Calculated properties

Hg$_2$S$_3$Zn in #156, p-type carriers by HSE06 + SOC => S at carrier concentration 1e+18 cm⁻³ and T = 900 K 618 uV/K, S at carrier concentration 1e+19 cm⁻³ and T = 900 K 485 uV/K, S at carrier concentration 1e+20 cm⁻³ and T = 900 K 290 uV/K, S at carrier concentration 1e+21 cm⁻³ and T = 900 K 116 uV/K
Ni2Pt9Ag in P4/mmm by r2SCAN => d$_{NN}$(Ni–Pt) 2.70 angstrom, Pt–Pt nearest-neighbor distance 2.71 angstrom, d$_{NN}$(Pt–Ag) 2.75 angstrom
EuSnSbO6 in P312, at 600 K by r2SCAN => lattice component of thermal conductivity (κ$_l$) 4.5 W m⁻¹ K⁻¹, κ$_L$ (isotopically pure) 4.5 W m⁻¹ K⁻¹, phonon thermal conductivity κ$_{ph}$ in grains of size 100 nm 3.6 W m⁻¹ K⁻¹, lattice thermal diffusivity α$_L$ 1.6 mm²/s, volumetric heat capacity at constant volume 2.84 MJ/(m³ K), heat-capacity-weighted relative anharmonic linewidth (% of phonon frequency) 2.2
Na2Ag2Al in Immm by PET-OMAD-S (machine-learned potential) (remark: without LO-TO splitting) => highest-frequency Γ mode without LO–TO splitting 296 cm-1
Li3BaTcN3 in R-3 by r2SCAN => average volume per atom 13 Å3/atom
Ce$_3$ClS$_8$Si$_2$ in #15 by r2SCAN => D$_{calc}$ 3.83 g/cm³; vs observed: density 3.904 g/cm³ (monoclinic, single crystal, X-ray density)
CrO$_3$Pu in #62 by r2SCAN => magnetization M 0.0 μB per atom
F$_5$GaIn$_2$ in #15 by r²SCAN+rVV10 => specific heat capacity at constant volume c$_V$ (T = 298 K) 0.447 J/(g K)
(11$\bar{2}$0) BiLuO$_2$ surface in #166, 5.1 Å film by r2SCAN => calculated band gap E$_g$ 0.0 eV
C$_9$H$_{20}$Br$_4$ClN in #82 by r²SCAN+rVV10 => electron effective mass in the ab plane 1.2 m_e, effective mass of electrons along the crystallographic c axis 0.88 m_e
Gd2S3 in Pnma, at 600 K by r2SCAN => upper cut-off frequency enclosing 50% of the integrated spectral thermal conductivity κ(ω) for 100 nm grains 57 cm-1, upper cut-off frequency enclosing 90% of the integrated spectral thermal conductivity κ(ω) for 100 nm grains 133 cm-1
Ga$_2$Y$_3$Zn in #139, I4/mmm order with 67% unlike pairs by PET-MAD-S 1.6 (machine-learned potential) => S-wave velocity of the polycrystalline material 2.303 km/s, elastic Debye temperature θ$_D$ 270.3 K